DFT results

Formula & Space group & Case & Functional & Remark & Pair binding energy ((Si(Al)–Zr(Al)) (q = -3) formed from Si(Al) (q = -2) + Zr(Al) (q = -1), energy released on pairing) [eV] \\
\hline
alpha-Al2O3 & R-3c & Si on Al's site next to Zr on Al's site & PBE0 & some electrons of Si_Al–Zr_Al(-3) may be the host's own; some electrons of Si_Al(-2) may be the host's own & 1.76 \\